Calculated properties

Bi2Ge2O7 (No. 227) by DFT-PBEsol → cell volume V 1053 Å³, number of atoms in the cell 88
AgRuW2 (No. 123) by DFT-r2SCAN → volume of the unit cell 61.30 Å³, number of atoms in the cell 4
Mo2LaC2 (No. 139) by HSEsol → cell volume (Z = 2) 146.6 Å³, volume per atom 14.66 Å³
Pb2Cs3F7 (No. 7) by DFT-r2SCAN → unit cell volume 1134 Å³, number of formula units Z 4